Pd<sub>3</sub>CuZn<sub>2</sub> (P4/mmm) by r²SCAN (remark: metallic, and in good metals electrons carry most of the heat) => bulk over shear modulus 4.13, longitudinal sound speed 4.58 km/s, transverse sound speed 1.96 km/s, mean sound speed 2.22 km/s, Debye temperature 276 K, minimum lattice thermal conductivity 0.83 W/(m K)
GaAl3N4 (Cm), Si on Ga's site, in the growth that favours it most by r2SCAN with HSE06 band edges => formation energy with Fermi level in mid gap -0.32 eV
BaCa<sub>6</sub>O(PO<sub>4</sub>)<sub>4</sub> (R-3m), n-type conduction by HSE06 + spin-orbit coupling => Seebeck coefficient at 300 K (doping 1e+18 per cm³) -422 μV/K, Seebeck coefficient at 300 K (doping 1e+19 per cm³) -230 μV/K, Seebeck coefficient at 300 K (doping 1e+20 per cm³) -78 μV/K, Seebeck coefficient at 300 K (doping 1e+21 per cm³) -15 μV/K
In6MoO12 (R-3), Mo vacancy by HSE => transition level above valence band (+4/+3) 1.11 eV, transition level below conduction band (+4/+3) 2.56 eV, transition level above valence band (-1/-2) 2.08 eV, transition level below conduction band (-1/-2) 1.59 eV, transition level above valence band (-2/-6) 2.32 eV, transition level below conduction band (-2/-6) 1.35 eV
Ti<sub>5</sub>CuSb<sub>2</sub> (I4/mcm), (101)-oriented surface, outermost layer Ti, subsurface Sb by r²SCAN => outer atoms move out from slab middle (Ti) -0.33 Å
Na<sub>2</sub>Ni<sub>2</sub>B<sub>12</sub>O<sub>21</sub> (C2/c) by r2SCAN+U => bulk over shear modulus 1.41, longitudinal sound speed 6.51 km/s, transverse sound speed 3.93 km/s, mean sound speed 4.34 km/s, Debye temperature 604 K, minimum lattice thermal conductivity 1.7 W/(m K)
VCrGe (Pnma) by r²SCAN => electrons per atom (filled shells, V 3d) 3.9, band centre from the Fermi level (filled shells, V 3d) -2.08 eV, electrons per atom (filled shells, Cr 3d) 5.1, band centre from the Fermi level (filled shells, Cr 3d) -2.28 eV, electrons per atom (filled shells, Ge 4s) 1.4, band centre from the Fermi level (filled shells, Ge 4s) -9.76 eV
perovskite LiNiH<sub>3</sub> by r²SCAN => shear modulus 64.7 GPa, Young's modulus 159 GPa, Poisson ratio 0.23, density 3.43 g/cm³, hydrostatic bulk modulus 97.6 GPa, universal anisotropy index 0.31
CsSbO<sub>3</sub> (R-3) by r²SCAN => distance to the next valence band 0.00 eV
CsRb<sub>2</sub>Au<sub>3</sub>As<sub>2</sub> (R-3m) by PBEsol+D3 => hole mass (harmonic mean over directions) 0.583 m_e
HgC<sub>10</sub>N<sub>2</sub>H<sub>8</sub>Br<sub>2</sub> (Cmmm) by r2SCAN+rVV10 => electron mass (along c) 1.7 m_e, electron mass (along a) 2.3 m_e, electron mass (along b) 35 m_e
La2YTe4 (Imma) by r2SCAN+rVV10 => states at the Fermi level 0.34 per eV per atom
rutile tin dioxide (P4<sub>2</sub>/mnm), (V<sub>O</sub>–Sb<sub>Sn</sub>) defect complex by HSE => metastable transition level above valence band (+3/+2) 1.66 eV, metastable transition level below conduction band (+3/+2) 1.18 eV, metastable transition level above valence band (+2/+1) 1.55 eV, metastable transition level below conduction band (+2/+1) 1.29 eV
BaBi<sub>2</sub>B<sub>4</sub>O<sub>10</sub> (P2<sub>1</sub>/c) by r²SCAN => electron Frohlich coupling 3.72, electron polaron binding 217 meV, electron polaron mass 3.3 m_e, mean longitudinal polar phonon 55 meV
yttrium dititanate (Y<sub>2</sub>Ti<sub>2</sub>O<sub>7</sub>) (Cmc2<sub>1</sub>), n-type conduction by HSE06 + spin-orbit coupling => Seebeck coefficient at 300 K (doping 1e+18 per cm³) -720 μV/K, Seebeck coefficient at 300 K (doping 1e+19 per cm³) -522 μV/K, Seebeck coefficient at 300 K (doping 1e+20 per cm³) -324 μV/K, Seebeck coefficient at 300 K (doping 1e+21 per cm³) -126 μV/K
C15 TiCo<sub>2</sub> by r²SCAN => formation energy -0.22 eV per atom
HfSe (P6<sub>3</sub>/mmc) by MACE-MPA-0 (machine-learned potential) (remark: without LO-TO splitting) => highest zone-center phonon 193 cm⁻¹
HfTi<sub>5</sub>N<sub>6</sub> (C2/m) by r²SCAN => daylight through a 10 nm film 71 %, width of hyperbolic range 0.00 eV, mean interband ε2 from 800 to 2500 nm 12
ZnInCrSe<sub>4</sub> (Imma), at 600 K by r²SCAN => median free path (heat carriers) 45 nm, median speed (heat carriers) 2.2 km/s, median lifetime (heat carriers) 18 ps
L12 FePd3 (Pm-3m), Sc substituting for Pd, 1 in 24 by HSE => density of states within about 0.4 eV of the Fermi level 0.400 states/eV per atom, spin polarisation near the Fermi level -28.41 %, net spin moment of the cell 33.63 μB, largest spin moment on one atom 3.868 μB
δ-tungsten carbide by PBEsol + spin-orbit coupling => plasma energy 3.0 eV, root mean square Fermi speed 0.49 ×10⁶ m/s, states of both spins at Fermi level 0.15 per eV per atom, electron phonon coupling lambda 0.15, transport electron phonon coupling 0.16, phonon energy below which half of the transport coupling lies 67 meV
La<sub>2</sub>MnIr<sub>3</sub> (R-3m) by r²SCAN => resistivity times mean free path along worst axis 20.8 ×10⁻¹⁶ Ω m²
Bi<sub>2</sub>Cu<sub>2</sub>ZrO<sub>4</sub>Se<sub>2</sub> (I4/mmm) by r²SCAN => elastic constant (C11) 209 GPa, elastic constant (C12) 108 GPa, elastic constant (C13) 66.5 GPa, elastic constant (C33) 154 GPa, elastic constant (C44) 38.3 GPa, elastic constant (C66) 87.0 GPa
silica (SiO<sub>2</sub>) (Pmma), V<sub>Si</sub><sup>0</sup> defect (site 2 of 2), 36-atom cell, Si-rich by MACE-MPA-0 (machine-learned potential) => formation energy 15.61 eV
Cs<sub>6</sub>ICl<sub>5</sub> (C2/m) by r2SCAN+rVV10 => electron effective mass 0.41 electron masses
MnSnS<sub>4</sub> (P2/m) by rVV10 => density of states within about 0.2 eV of the Fermi level 0.174 states/eV per atom, spin polarisation near the Fermi level -17.08 %, shear modulus (Hill average) 22.22 GPa, Young's modulus (Hill average) 56.69 GPa, largest spin moment on one atom 2.836 μB, Poisson's ratio (Hill average) 0.275
ZrVS<sub>3</sub>Se (P3m1), on the lattice of ZrSnS3Se by r2SCAN+rVV10 => mean distance to the nearest neighbour 2.529 Å, mean distance from the V site to its 6 nearest neighbours 2.520 Å
YCo<sub>2</sub>Ge<sub>2</sub> (I4/mmm) by r²SCAN => formation energy -0.56 eV per atom
calcite-type vanadium borate (R-3c) by r2SCAN+U with independent particles and r2SCAN+U's gap, where absorption reaches 1 per μm (remark: by direct transitions alone, 0.54 eV above the indirect gap) => photon energy at which absorption reaches 1 per μm 1.67 eV
Pb<sub>2</sub>CdSnTe<sub>4</sub> (P4mm), -1.6% biaxial strain in the (110) plane by HSE => density of states within about 0.2 eV of the Fermi level 0.047 states/eV per atom, energy relative to the unstrained cell 6.423 meV/atom, mean in-plane stress, positive in tension -2.068 GPa
strontium triarsenide (SrAs<sub>3</sub>) (C2/m) by r2SCAN+rVV10 => mean phonon frequency (Sr) 108 cm-1, mean phonon frequency (As) 155 cm-1
SrYO(BO3) (Pnma) by r²SCAN => mean Bader basin volume (Sr) 16.8 Å³, mean Bader basin volume (Y) 12.6 Å³, mean Bader basin volume (B) 1.7 Å³, mean Bader basin volume (O) 16.2 Å³